At the HSE06 level, CsRbH2I4 (I422) shows an effective mass of electrons of 0.32 m_e.
According to r2SCAN, SrRuF6 (R-3m) has an effective mass of electrons of 24.00 m_e.
According to PBEsol, NaAgO2 (Pmmm) (remark: doubtful: the gap is so narrow that the bands may be inverted) has an effective mass of electrons of 0.56 m_e.
At the r2SCAN+rVV10 level, NaPdPSe4 (I4/mcm) shows an effective mass of electrons of 0.45 m_e.
At the r2SCAN+rVV10 level, Ga<sub>2</sub>ZrBr<sub>6</sub> (P2<sub>1</sub>/c, no. 14) shows an effective mass of electrons of 2.20 m_e.
At the r2SCAN level, RbLi6TaO6 (R-3m) shows an effective mass of electrons of 3.40 m_e.
At the r2SCAN+rVV10 level, Li<sub>3</sub>Pm<sub>2</sub>YTe<sub>6</sub> (C2/m, no. 12) shows an effective mass of electrons of 0.39 m_e.
At the r2SCAN level, InGaF4 (C2/c) shows an effective mass of electrons of 0.54 m_e.
At the r2SCAN level, PaNH2 (Pmmn) shows an effective mass of electrons of 1.90 m_e.
According to PBEsol, In<sub>4</sub>AsP<sub>3</sub>S<sub>8</sub>Se<sub>8</sub> (C2, no. 5) has an effective mass of electrons of 0.96 m_e.
According to r2SCAN, CuAl<sub>2</sub>AsS<sub>2</sub> (I-4m2, no. 119) has an effective mass of electrons of 0.33 m_e.